{"compound": "Ac2Cs2IrO7", "space_group": "#167", "method": "r²SCAN", "mean Bader basin volume (Cs) [Å³]": 28.4, "mean Bader basin volume (Ac) [Å³]": 22.2, "mean Bader basin volume (Ir) [Å³]": 10.5, "mean Bader basin volume (O) [Å³]": 14.2}
{"compound": "C8H8Br2Pt", "space_group": "#14", "method": "r²SCAN+rVV10", "mean Bader basin volume (Pt) [Å³]": 19.3, "mean Bader basin volume (C) [Å³]": 10.2, "mean Bader basin volume (H) [Å³]": 6.1, "mean Bader basin volume (Br) [Å³]": 36.3}
{"compound": "Zn2NF", "space_group": "I-42d", "method": "r²SCAN", "mean Bader basin volume (Zn) [Å³]": 12.1, "mean Bader basin volume (N) [Å³]": 14.6, "mean Bader basin volume (F) [Å³]": 13.9}
{"compound": "CdMnIn4Se8", "space_group": "P-4", "method": "r²SCAN+rVV10", "mean Bader basin volume (Cd) [Å³]": 21.7, "mean Bader basin volume (Mn) [Å³]": 15.6, "mean Bader basin volume (In) [Å³]": 20.9, "mean Bader basin volume (Se) [Å³]": 34.1}
{"compound": "AsLuO4", "space_group": "#141", "method": "r²SCAN", "mean Bader basin volume (Lu) [Å³]": 11.3, "mean Bader basin volume (As) [Å³]": 7.6, "mean Bader basin volume (O) [Å³]": 14.1}
{"compound": "Pb13Pr3Rh4", "space_group": "#223", "method": "r²SCAN", "mean Bader basin volume (Pr) [Å³]": 23.1, "mean Bader basin volume (Rh) [Å³]": 20.9, "mean Bader basin volume (Pb) [Å³]": 27.7}
{"compound": "Cr3N2", "space_group": "#139", "method": "r²SCAN", "mean Bader basin volume (Cr) [Å³]": 10.1, "mean Bader basin volume (N) [Å³]": 9.8}
{"compound": "CoSc3Sn", "space_group": "#194", "method": "r²SCAN", "mean Bader basin volume (Sc) [Å³]": 13.3, "mean Bader basin volume (Co) [Å³]": 21.3, "mean Bader basin volume (Sn) [Å³]": 43.3}
{"compound": "Rh4Ti3Zn", "space_group": "#123", "method": "r²SCAN", "mean Bader basin volume (Ti) [Å³]": 9.2, "mean Bader basin volume (Rh) [Å³]": 18.8, "mean Bader basin volume (Zn) [Å³]": 11.7}
{"compound": "Sc4Si3", "space_group": "#220", "method": "r²SCAN", "mean Bader basin volume (Sc) [Å³]": 11.8, "mean Bader basin volume (Si) [Å³]": 30.0}
{"compound": "CuF6NaZn", "space_group": "#163", "method": "r²SCAN", "mean Bader basin volume (Na) [Å³]": 8.4, "mean Bader basin volume (Cu) [Å³]": 7.0, "mean Bader basin volume (Zn) [Å³]": 8.7, "mean Bader basin volume (F) [Å³]": 14.6}
{"compound": "MnNi5Pt6", "space_group": "#65", "method": "r²SCAN", "mean Bader basin volume (Mn) [Å³]": 9.5, "mean Bader basin volume (Ni) [Å³]": 10.1, "mean Bader basin volume (Pt) [Å³]": 16.8}
{"compound": "AlAs2Cs2Tl", "space_group": "#72", "method": "r²SCAN+rVV10", "mean Bader basin volume (Cs) [Å³]": 39.5, "mean Bader basin volume (Tl) [Å³]": 29.1, "mean Bader basin volume (Al) [Å³]": 8.5, "mean Bader basin volume (As) [Å³]": 40.5}
{"compound": "Rb2S2SeZr", "space_group": "#63", "method": "r²SCAN+rVV10", "mean Bader basin volume (Rb) [Å³]": 29.2, "mean Bader basin volume (Zr) [Å³]": 14.0, "mean Bader basin volume (Se) [Å³]": 48.0, "mean Bader basin volume (S) [Å³]": 33.5}
{"compound": "Ag5Au2Ba4", "space_group": "#10", "method": "r²SCAN", "mean Bader basin volume (Ba) [Å³]": 28.7, "mean Bader basin volume (Ag) [Å³]": 32.1, "mean Bader basin volume (Au) [Å³]": 30.9}
{"compound": "MnOSSr", "space_group": "#62", "method": "r²SCAN", "mean Bader basin volume (Sr) [Å³]": 18.3, "mean Bader basin volume (Mn) [Å³]": 13.5, "mean Bader basin volume (O) [Å³]": 16.7, "mean Bader basin volume (S) [Å³]": 32.0}
{"compound": "NdO19Ta7", "space_group": "#188", "method": "r²SCAN", "mean Bader basin volume (Nd) [Å³]": 17.1, "mean Bader basin volume (Ta) [Å³]": 8.9, "mean Bader basin volume (O) [Å³]": 13.2}
{"compound": "Mg5AgIn6", "space_group": "Immm", "method": "r²SCAN", "mean Bader basin volume (Mg) [Å³]": 7.9, "mean Bader basin volume (Ag) [Å³]": 25.1, "mean Bader basin volume (In) [Å³]": 33.7}
{"compound": "Ca2FePt3Si4", "space_group": "#115", "method": "r²SCAN", "mean Bader basin volume (Ca) [Å³]": 12.8, "mean Bader basin volume (Fe) [Å³]": 13.9, "mean Bader basin volume (Pt) [Å³]": 25.8, "mean Bader basin volume (Si) [Å³]": 13.5}
{"compound": "Si7Zr10", "space_group": "#162", "method": "r²SCAN", "mean Bader basin volume (Zr) [Å³]": 15.6, "mean Bader basin volume (Si) [Å³]": 23.7}
{"compound": "Ir2Pt3Rh4", "space_group": "#12", "method": "r²SCAN", "mean Bader basin volume (Rh) [Å³]": 13.4, "mean Bader basin volume (Ir) [Å³]": 14.7, "mean Bader basin volume (Pt) [Å³]": 15.3}
{"compound": "BaGa2IrZn", "space_group": "#123", "method": "r²SCAN", "mean Bader basin volume (Ba) [Å³]": 28.0, "mean Bader basin volume (Ir) [Å³]": 25.4, "mean Bader basin volume (Zn) [Å³]": 19.1, "mean Bader basin volume (Ga) [Å³]": 20.7}
{"compound": "Br8Cs3K4Rb", "space_group": "#166", "method": "r²SCAN+rVV10", "mean Bader basin volume (Cs) [Å³]": 39.8, "mean Bader basin volume (Rb) [Å³]": 30.6, "mean Bader basin volume (K) [Å³]": 22.6, "mean Bader basin volume (Br) [Å³]": 48.4}
{"compound": "BS2Tl", "space_group": "#167", "method": "r²SCAN+rVV10", "mean Bader basin volume (Tl) [Å³]": 31.1, "mean Bader basin volume (B) [Å³]": 4.4, "mean Bader basin volume (S) [Å³]": 30.2}